Computed values

DFT-r2SCAN gives K3PdH5 (potassium palladium hydride) (space group P4/mbm, no. 127) a vibrational Helmholtz energy A_vib at 50 K of 102 meV atom⁻¹, a vibrational Helmholtz energy A_vib at 100 K of 98 meV atom⁻¹, a vibrational Helmholtz energy A_vib at 200 K of 84 meV atom⁻¹, a vibrational Helmholtz energy A_vib at 298 K of 63 meV atom⁻¹, a vibrational Helmholtz energy A_vib at 600 K of -32 meV atom⁻¹ and a vibrational Helmholtz energy A_vib at 1000 K of -207 meV atom⁻¹.
r²SCAN+U gives NiPdV2O8 (space group P-3m1) a vibrational Helmholtz energy A_vib at 50 K of 75 meV atom⁻¹, a vibrational Helmholtz energy A_vib at 100 K of 74 meV atom⁻¹, a vibrational Helmholtz energy A_vib at 200 K of 66 meV atom⁻¹, a vibrational Helmholtz energy A_vib at 298 K of 51 meV atom⁻¹, a vibrational Helmholtz energy A_vib at 600 K of -29 meV atom⁻¹ and a vibrational Helmholtz energy A_vib at 1000 K of -189 meV atom⁻¹.
DFT-r2SCAN predicts that NaLi2Ba3H9 (sodium lithium barium hydride) (space group P-3m1, no. 164) has a vibrational Helmholtz energy A_vib at 50 K of 99 meV atom⁻¹, a vibrational Helmholtz energy A_vib at 100 K of 97 meV atom⁻¹, a vibrational Helmholtz energy A_vib at 200 K of 88 meV atom⁻¹, a vibrational Helmholtz energy A_vib at 298 K of 75 meV atom⁻¹, a vibrational Helmholtz energy A_vib at 600 K of 3 meV atom⁻¹ and a vibrational Helmholtz energy A_vib at 1000 K of -142 meV atom⁻¹.
r²SCAN+U gives Ba2Ni3F10 (barium nickel fluoride) (space group C2/m, no. 12) a vibrational Helmholtz energy A_vib at 50 K of 46 meV atom⁻¹, a vibrational Helmholtz energy A_vib at 100 K of 43 meV atom⁻¹, a vibrational Helmholtz energy A_vib at 200 K of 30 meV atom⁻¹, a vibrational Helmholtz energy A_vib at 298 K of 7 meV atom⁻¹, a vibrational Helmholtz energy A_vib at 600 K of -103 meV atom⁻¹ and a vibrational Helmholtz energy A_vib at 1000 K of -307 meV atom⁻¹.
DFT-r2SCAN predicts that Cu6SnWSe8 (space group F-43m) has a vibrational Helmholtz energy A_vib at 50 K of 27 meV atom⁻¹, a vibrational Helmholtz energy A_vib at 100 K of 22 meV atom⁻¹, a vibrational Helmholtz energy A_vib at 200 K of 0.0 meV atom⁻¹, a vibrational Helmholtz energy A_vib at 298 K of -33 meV atom⁻¹, a vibrational Helmholtz energy A_vib at 600 K of -179 meV atom⁻¹ and a vibrational Helmholtz energy A_vib at 1000 K of -431 meV atom⁻¹.
DFT-r2SCAN gives Li4Al3Ge3O12Br (space group P-43n) a vibrational Helmholtz energy A_vib at 50 K of 79 meV atom⁻¹, a vibrational Helmholtz energy A_vib at 100 K of 78 meV atom⁻¹, a vibrational Helmholtz energy A_vib at 200 K of 70 meV atom⁻¹, a vibrational Helmholtz energy A_vib at 298 K of 55 meV atom⁻¹, a vibrational Helmholtz energy A_vib at 600 K of -23 meV atom⁻¹ and a vibrational Helmholtz energy A_vib at 1000 K of -180 meV atom⁻¹.
r²SCAN+rVV10 predicts that AgMnInTe3 (silver manganese indium telluride) (space group Cm, no. 8) has a vibrational Helmholtz energy A_vib at 50 K of 18 meV atom⁻¹, a vibrational Helmholtz energy A_vib at 100 K of 10 meV atom⁻¹, a vibrational Helmholtz energy A_vib at 200 K of -20 meV atom⁻¹, a vibrational Helmholtz energy A_vib at 298 K of -63 meV atom⁻¹, a vibrational Helmholtz energy A_vib at 600 K of -237 meV atom⁻¹ and a vibrational Helmholtz energy A_vib at 1000 K of -527 meV atom⁻¹.
DFT-r2SCAN gives AlIO6Pb (space group P312, no. 149) a vibrational Helmholtz energy A_vib at 50 K of 73 meV atom⁻¹, a vibrational Helmholtz energy A_vib at 100 K of 71 meV atom⁻¹, a vibrational Helmholtz energy A_vib at 200 K of 62 meV atom⁻¹, a vibrational Helmholtz energy A_vib at 298 K of 46 meV atom⁻¹, a vibrational Helmholtz energy A_vib at 600 K of -39 meV atom⁻¹ and a vibrational Helmholtz energy A_vib at 1000 K of -204 meV atom⁻¹.
DFT-r2SCAN gives type-II clathrate Ge (space group Fd-3m) a vibrational Helmholtz energy A_vib at 50 K of 35 meV atom⁻¹, a vibrational Helmholtz energy A_vib at 100 K of 31 meV atom⁻¹, a vibrational Helmholtz energy A_vib at 200 K of 14 meV atom⁻¹, a vibrational Helmholtz energy A_vib at 298 K of -13 meV atom⁻¹, a vibrational Helmholtz energy A_vib at 600 K of -140 meV atom⁻¹ and a vibrational Helmholtz energy A_vib at 1000 K of -367 meV atom⁻¹.
DFT-r2SCAN gives alpha-Zn3(PO4)2 (space group C2/c) a vibrational Helmholtz energy A_vib at 50 K of 85 meV atom⁻¹, a vibrational Helmholtz energy A_vib at 100 K of 83 meV atom⁻¹, a vibrational Helmholtz energy A_vib at 200 K of 74 meV atom⁻¹, a vibrational Helmholtz energy A_vib at 298 K of 57 meV atom⁻¹, a vibrational Helmholtz energy A_vib at 600 K of -25 meV atom⁻¹ and a vibrational Helmholtz energy A_vib at 1000 K of -186 meV atom⁻¹.
r²SCAN+rVV10 gives ordered Sn0.5Ge0.5Se2 (space group P-42c, no. 112) a vibrational Helmholtz energy A_vib at 50 K of 26 meV atom⁻¹, a vibrational Helmholtz energy A_vib at 100 K of 20 meV atom⁻¹, a vibrational Helmholtz energy A_vib at 298 K of -42 meV atom⁻¹, a vibrational Helmholtz energy A_vib at 600 K of -196 meV atom⁻¹ and a vibrational Helmholtz energy A_vib at 1000 K of -460 meV atom⁻¹.
r²SCAN+rVV10 predicts that GaGeSe (space group R-3m, no. 166) has a vibrational Helmholtz energy A_vib at 50 K of 31 meV atom⁻¹, a vibrational Helmholtz energy A_vib at 100 K of 27 meV atom⁻¹, a vibrational Helmholtz energy A_vib at 200 K of 7 meV atom⁻¹, a vibrational Helmholtz energy A_vib at 298 K of -24 meV atom⁻¹, a vibrational Helmholtz energy A_vib at 600 K of -161 meV atom⁻¹ and a vibrational Helmholtz energy A_vib at 1000 K of -402 meV atom⁻¹.
DFT-r2SCAN gives As2O8Pb3 (space group P2_1/c, no. 14) a vibrational Helmholtz energy A_vib at 50 K of 58 meV atom⁻¹, a vibrational Helmholtz energy A_vib at 100 K of 54 meV atom⁻¹, a vibrational Helmholtz energy A_vib at 200 K of 37 meV atom⁻¹, a vibrational Helmholtz energy A_vib at 298 K of 11 meV atom⁻¹, a vibrational Helmholtz energy A_vib at 600 K of -103 meV atom⁻¹ and a vibrational Helmholtz energy A_vib at 1000 K of -311 meV atom⁻¹.
DFT-r2SCAN gives Ag2MnS6Sb2 (space group C2/m, no. 12) a vibrational Helmholtz energy A_vib at 50 K of 27 meV atom⁻¹, a vibrational Helmholtz energy A_vib at 100 K of 22 meV atom⁻¹, a vibrational Helmholtz energy A_vib at 298 K of -33 meV atom⁻¹, a vibrational Helmholtz energy A_vib at 600 K of -178 meV atom⁻¹ and a vibrational Helmholtz energy A_vib at 1000 K of -429 meV atom⁻¹.
DFT-r2SCAN gives Ni19Ge12 (space group C2) a vibrational Helmholtz energy A_vib at 50 K of 33 meV atom⁻¹, a vibrational Helmholtz energy A_vib at 100 K of 30 meV atom⁻¹, a vibrational Helmholtz energy A_vib at 200 K of 12 meV atom⁻¹, a vibrational Helmholtz energy A_vib at 298 K of -16 meV atom⁻¹, a vibrational Helmholtz energy A_vib at 600 K of -144 meV atom⁻¹ and a vibrational Helmholtz energy A_vib at 1000 K of -374 meV atom⁻¹.
DFT-r2SCAN predicts that NiCoCr4S8 (nickel cobalt chromium sulfide) (space group F-43m, no. 216) has a vibrational Helmholtz energy A_vib at 50 K of 46 meV atom⁻¹, a vibrational Helmholtz energy A_vib at 100 K of 45 meV atom⁻¹, a vibrational Helmholtz energy A_vib at 200 K of 33 meV atom⁻¹, a vibrational Helmholtz energy A_vib at 298 K of 13 meV atom⁻¹, a vibrational Helmholtz energy A_vib at 600 K of -90 meV atom⁻¹ and a vibrational Helmholtz energy A_vib at 1000 K of -285 meV atom⁻¹.
r²SCAN+rVV10 predicts that Ga2S4Te (space group I4/m, no. 87) has a vibrational Helmholtz energy A_vib at 50 K of 38 meV atom⁻¹, a vibrational Helmholtz energy A_vib at 100 K of 35 meV atom⁻¹, a vibrational Helmholtz energy A_vib at 200 K of 18 meV atom⁻¹, a vibrational Helmholtz energy A_vib at 298 K of -9 meV atom⁻¹, a vibrational Helmholtz energy A_vib at 600 K of -132 meV atom⁻¹ and a vibrational Helmholtz energy A_vib at 1000 K of -355 meV atom⁻¹.
DFT-r2SCAN gives MnSc2ZrS6 (manganese scandium zirconium sulfide) (space group R3, no. 146) a vibrational Helmholtz energy A_vib at 50 K of 38 meV atom⁻¹, a vibrational Helmholtz energy A_vib at 100 K of 36 meV atom⁻¹, a vibrational Helmholtz energy A_vib at 200 K of 21 meV atom⁻¹, a vibrational Helmholtz energy A_vib at 298 K of -4 meV atom⁻¹, a vibrational Helmholtz energy A_vib at 600 K of -123 meV atom⁻¹ and a vibrational Helmholtz energy A_vib at 1000 K of -339 meV atom⁻¹.
DFT-r2SCAN gives the Hf-Mn compound HfMn2 (space group P6_3/mmc, no. 194) a vibrational Helmholtz energy A_vib at 50 K of 32 meV atom⁻¹, a vibrational Helmholtz energy A_vib at 100 K of 29 meV atom⁻¹, a vibrational Helmholtz energy A_vib at 200 K of 12 meV atom⁻¹, a vibrational Helmholtz energy A_vib at 298 K of -16 meV atom⁻¹, a vibrational Helmholtz energy A_vib at 600 K of -144 meV atom⁻¹ and a vibrational Helmholtz energy A_vib at 1000 K of -373 meV atom⁻¹.
r²SCAN+U predicts that CuCoCrO4 (copper cobalt chromium oxide) (space group P4_122, no. 91) has a vibrational Helmholtz energy A_vib at 50 K of 75 meV atom⁻¹, a vibrational Helmholtz energy A_vib at 100 K of 74 meV atom⁻¹, a vibrational Helmholtz energy A_vib at 200 K of 68 meV atom⁻¹, a vibrational Helmholtz energy A_vib at 298 K of 55 meV atom⁻¹, a vibrational Helmholtz energy A_vib at 600 K of -19 meV atom⁻¹ and a vibrational Helmholtz energy A_vib at 1000 K of -171 meV atom⁻¹.
DFT-r2SCAN predicts that O8P2PdSr (space group C2/c, no. 15) has a vibrational Helmholtz energy A_vib at 50 K of 89 meV atom⁻¹, a vibrational Helmholtz energy A_vib at 100 K of 88 meV atom⁻¹, a vibrational Helmholtz energy A_vib at 200 K of 80 meV atom⁻¹, a vibrational Helmholtz energy A_vib at 298 K of 66 meV atom⁻¹, a vibrational Helmholtz energy A_vib at 600 K of -9 meV atom⁻¹ and a vibrational Helmholtz energy A_vib at 1000 K of -160 meV atom⁻¹.
r²SCAN+U predicts that NaCoPO4 (space group P21/c) has a vibrational Helmholtz energy A_vib at 50 K of 81 meV atom⁻¹, a vibrational Helmholtz energy A_vib at 100 K of 79 meV atom⁻¹, a vibrational Helmholtz energy A_vib at 200 K of 69 meV atom⁻¹, a vibrational Helmholtz energy A_vib at 298 K of 52 meV atom⁻¹, a vibrational Helmholtz energy A_vib at 600 K of -34 meV atom⁻¹ and a vibrational Helmholtz energy A_vib at 1000 K of -199 meV atom⁻¹.
r²SCAN+U predicts that Mg14CoFeO16 (magnesium cobalt iron oxide) (space group P4/mmm, no. 123) has a vibrational Helmholtz energy A_vib at 50 K of 72 meV atom⁻¹, a vibrational Helmholtz energy A_vib at 100 K of 71 meV atom⁻¹, a vibrational Helmholtz energy A_vib at 200 K of 67 meV atom⁻¹, a vibrational Helmholtz energy A_vib at 298 K of 55 meV atom⁻¹, a vibrational Helmholtz energy A_vib at 600 K of -15 meV atom⁻¹ and a vibrational Helmholtz energy A_vib at 1000 K of -164 meV atom⁻¹.
DFT-r2SCAN predicts that AgSSeY (space group P2_1, no. 4) has a vibrational Helmholtz energy A_vib at 50 K of 25 meV atom⁻¹, a vibrational Helmholtz energy A_vib at 100 K of 20 meV atom⁻¹, a vibrational Helmholtz energy A_vib at 200 K of -4 meV atom⁻¹, a vibrational Helmholtz energy A_vib at 298 K of -40 meV atom⁻¹, a vibrational Helmholtz energy A_vib at 600 K of -191 meV atom⁻¹ and a vibrational Helmholtz energy A_vib at 1000 K of -451 meV atom⁻¹.
r²SCAN+U gives CeB4O6(OH)2Cl (space group Cc) a vibrational Helmholtz energy A_vib at 50 K of 136 meV atom⁻¹, a vibrational Helmholtz energy A_vib at 100 K of 135 meV atom⁻¹, a vibrational Helmholtz energy A_vib at 200 K of 130 meV atom⁻¹, a vibrational Helmholtz energy A_vib at 298 K of 119 meV atom⁻¹, a vibrational Helmholtz energy A_vib at 600 K of 60 meV atom⁻¹ and a vibrational Helmholtz energy A_vib at 1000 K of -65 meV atom⁻¹.
r²SCAN+rVV10 predicts that Mo2S2SeTe (space group P3m1, no. 156) has a vibrational Helmholtz energy A_vib at 50 K of 43 meV atom⁻¹, a vibrational Helmholtz energy A_vib at 100 K of 41 meV atom⁻¹, a vibrational Helmholtz energy A_vib at 200 K of 27 meV atom⁻¹, a vibrational Helmholtz energy A_vib at 298 K of 4 meV atom⁻¹, a vibrational Helmholtz energy A_vib at 600 K of -107 meV atom⁻¹ and a vibrational Helmholtz energy A_vib at 1000 K of -313 meV atom⁻¹.
r²SCAN+U gives sarcopside-type Fe3O8P2 a vibrational Helmholtz energy A_vib at 50 K of 85 meV atom⁻¹, a vibrational Helmholtz energy A_vib at 100 K of 83 meV atom⁻¹, a vibrational Helmholtz energy A_vib at 200 K of 76 meV atom⁻¹, a vibrational Helmholtz energy A_vib at 298 K of 61 meV atom⁻¹, a vibrational Helmholtz energy A_vib at 600 K of -16 meV atom⁻¹ and a vibrational Helmholtz energy A_vib at 1000 K of -170 meV atom⁻¹.
DFT-r2SCAN predicts that Sr2SnIrO6 (strontium tin iridium oxide) (space group P2_1/c, no. 14) has a vibrational Helmholtz energy A_vib at 50 K of 57 meV atom⁻¹, a vibrational Helmholtz energy A_vib at 100 K of 55 meV atom⁻¹, a vibrational Helmholtz energy A_vib at 200 K of 44 meV atom⁻¹, a vibrational Helmholtz energy A_vib at 298 K of 24 meV atom⁻¹, a vibrational Helmholtz energy A_vib at 600 K of -73 meV atom⁻¹ and a vibrational Helmholtz energy A_vib at 1000 K of -259 meV atom⁻¹.
DFT-r2SCAN predicts that Ca2GaIrO6 (space group P21/c) has a vibrational Helmholtz energy A_vib at 50 K of 62 meV atom⁻¹, a vibrational Helmholtz energy A_vib at 100 K of 61 meV atom⁻¹, a vibrational Helmholtz energy A_vib at 200 K of 52 meV atom⁻¹, a vibrational Helmholtz energy A_vib at 298 K of 36 meV atom⁻¹, a vibrational Helmholtz energy A_vib at 600 K of -51 meV atom⁻¹ and a vibrational Helmholtz energy A_vib at 1000 K of -223 meV atom⁻¹.
DFT-r2SCAN predicts that ordered Ba0.5Sr1.5Ge (space group Pmc2_1, no. 26) has a vibrational Helmholtz energy A_vib at 50 K of 16 meV atom⁻¹, a vibrational Helmholtz energy A_vib at 100 K of 8 meV atom⁻¹, a vibrational Helmholtz energy A_vib at 200 K of -22 meV atom⁻¹, a vibrational Helmholtz energy A_vib at 298 K of -65 meV atom⁻¹, a vibrational Helmholtz energy A_vib at 600 K of -241 meV atom⁻¹ and a vibrational Helmholtz energy A_vib at 1000 K of -534 meV atom⁻¹.
r²SCAN+rVV10 gives Cs2KAs (cesium potassium arsenide) (space group P6_3/mmc, no. 194) a vibrational Helmholtz energy A_vib at 50 K of 10 meV atom⁻¹, a vibrational Helmholtz energy A_vib at 100 K of -1 meV atom⁻¹, a vibrational Helmholtz energy A_vib at 200 K of -40 meV atom⁻¹, a vibrational Helmholtz energy A_vib at 298 K of -91 meV atom⁻¹, a vibrational Helmholtz energy A_vib at 600 K of -293 meV atom⁻¹ and a vibrational Helmholtz energy A_vib at 1000 K of -620 meV atom⁻¹.
r²SCAN+rVV10 gives K3I2Br (space group P-3m1) a vibrational Helmholtz energy A_vib at 50 K of 14 meV atom⁻¹, a vibrational Helmholtz energy A_vib at 100 K of 4 meV atom⁻¹, a vibrational Helmholtz energy A_vib at 200 K of -30 meV atom⁻¹, a vibrational Helmholtz energy A_vib at 298 K of -76 meV atom⁻¹, a vibrational Helmholtz energy A_vib at 600 K of -262 meV atom⁻¹ and a vibrational Helmholtz energy A_vib at 1000 K of -569 meV atom⁻¹.